r2SCAN predicts that La2Sc2Ga2O (I4/mmm) has a ρλ figure of merit along the worst transport axis of 62.3 ×10⁻¹⁶ Ω m².
r2SCAN predicts that Ca2TmNbO6 (Imm2) has a formation energy per atom of -3.29 eV atom⁻¹.
r²SCAN+rVV10, from the Fermi surface gives CuRhZr<sub>2</sub> (P2<sub>1</sub>/m, No. 11) a mean free-carrier plasma frequency ω<sub>pl</sub> of 2.98 eV.
r²SCAN+rVV10 predicts that BiZrY (P4/nmm, No. 129) has a formation energy per atom of -0.72 eV atom⁻¹.
r2SCAN predicts that the Zn<sub>0.8</sub>La<sub>0.2</sub>O<sub>1.1</sub>/GaN insulator-semiconductor interface (remark: a learned potential made the glass) has a mass density of the insulator of 5.590 g/cc and an ε<sub>inf</sub> (insulator) of 4.070.
r²SCAN+U shifted to the HSE06 gap predicts that KBaFeF6 (P312) has a static index of refraction (electronic only) of 1.45, a high-frequency relative permittivity of 2.11, a refractive index n (λ = 589 nm) of 1.46, a long-wavelength birefringence of 0.009, a Δn(589 nm) of 0.009 and a constringence of 58.
r2SCAN gives ZnCu<sub>4</sub>Mn (P4/mmm, No. 123) a mean Bader atomic volume of manganese of 11.4 Å³, a mean Bader atomic volume of copper of 12.7 Å³ and a mean Bader atomic volume of zinc of 12.0 Å³.
r²SCAN and r²SCAN+rVV10 gives Sn<sub>3</sub>SrS<sub>4</sub> (Pm, No. 6) a RI for light linearly polarised in the direction θ = 18° (from z), φ = 180° (from x) of 3.111, a RI for light linearly polarised in the direction θ = 72° (from z), φ = 0° (from x) of 3.319 and a refractive index for polarisation parallel to the b-axis of 3.499.